Simulation summary

compound & symmetry & theory & net magnetic moment μ [μ_B/atom] \\
\hline
Cs$_2$YInF$_6$ & Fm-3m & DFT (r2SCAN) & 0.00 \\
AgSH & P2$_1$3 & DFT (r2SCAN) & 0.00 \\